Ag2CdSiS4 (I-42m, no. 121) by HISS -> conventional cell volume 356.2 Å³, number of atoms in the cell 16
Hf2CSi (Pmmn, no. 59) by GGA-PBE -> conventional cell volume 126.3 Å³, number of formula units Z 2
ZrSe2 (P63/mmc) by optB86b-vdW -> conventional cell volume 165.5 Å³, number of atoms in the cell 6
Ag2LaSbTe3S (Pm, no. 6) by PET-OMat-S+D3(BJ) (machine-learned potential) -> conventional cell volume (8 atoms) 215.9 Å³
Cd3Zn2STe4 (Cm, no. 8) by Stillinger-Weber (force field) -> conventional cell volume 593.7 Å³, number of formula units Z 2
MnRuO3(SO4) (P-1, no. 2) by HSE06+D3 -> conventional cell volume 278.0 Å³, number of formula units Z 2, volume per atom 13.90 Å³
TiTaMoAl5 (P4/mmm, no. 123) by GGA-PBEsol -> conventional cell volume 124.7 Å³, number of formula units Z 1
GdTaWB6 (P6mm, no. 183) by GGA-PBE -> conventional cell volume 89.10 Å³, number of atoms in the cell 9
ZrRh (Cmmm, no. 65) by r²SCAN -> conventional cell volume (Z = 4) 141.1 Å³
Ca6Bi3IBr2 (C2/m, no. 12) by SevenNet-l3i5 (machine-learned potential) -> conventional cell volume (24 atoms) 819.7 Å³
MgHgTe2 (R-3m, no. 166) by r2SCAN+rVV10 -> conventional cell volume (hexagonal axes, 12 atoms) 326.6 Å³, volume per atom 27.22 Å³
Ca3Co2O5 (Pmn21, no. 31) by r2SCAN+U -> conventional cell volume (Z = 4) 522.0 Å³
LiYAlVN4 (I-4, no. 82) by r²SCAN -> conventional cell volume 187.0 Å³, number of formula units Z 2
Ca2VAsO7 (Cm, no. 8) by mBEEF (remark: doubtful: the cell isn't fully relaxed) -> conventional cell volume 330.8 Å³, number of atoms in the cell 22
Ta4Re (I4/m) by GGA-PBEsol -> conventional cell volume (10 atoms) 169.6 Å³, volume per atom 16.96 Å³
Ag2ZnSnS4 (I-42m) by r²SCAN -> conventional cell volume (16 atoms) 366.7 Å³